Hf2TaSn in Ama2 / r2SCAN meta-GGA / average bond length from Ta to its 14 closest atoms: 3.172 Å